Calculations on GaPdY2 [P4/mmm, no. 123] with r2SCAN meta-GGA yield a small-sphere absorption in water over the 400–700 nm range of 20 μm²/μm³ and a small-sphere absorption in water over the 700–1350 nm range of 6.1 μm²/μm³.
Calculations on Co6YGe6 [Immm, no. 71] with r2SCAN meta-GGA yield an E_form of -0.2 eV atom⁻¹.